Compound & Space group & Functional & Remark & Result \\
\hline
Sr2ZnWO6 & I4/m & HISS+SOC & - & cell volume 246.4 Å³; number of atoms in the cell 20; volume per atom 12.32 Å³ \\
Ta3Mo & Fm-3m & PET-OMAD-S (machine-learned potential) & - & unit cell volume (16 atoms) 271.0 Å³ \\
Mg$_{2}$PdAl & P6$_{3}$/mmc & r2SCAN & - & cell volume (8 atoms) 144.1 Å³ \\
RbAsSe$_{2}$ & C2/m & HSE06 & - & unit cell volume 564.8 Å³; number of formula units Z 4 \\
AgAl$_{3}$As$_{2}$Se$_{2}$ & P$\bar{4}$m2 & r2SCAN+D4 & - & volume of the unit cell 188.0 Å³; number of atoms in the cell 8 \\
Al$_{4}$Se$_{3}$S & P3m1 & PBE+D3(BJ) & doubtful & unit cell volume 190.1 Å³; number of atoms in the cell 8 \\
Cu$_{2}$SnSiF$_{12}$ & P$\bar{1}$ & PBEsol & - & cell volume 194.3 Å³; number of atoms in the cell 16 \\
HfZr$_{3}$O$_{8}$ & I$\bar{4}$2m & PBE & - & cell volume V 274.1 Å³; number of formula units Z 2 \\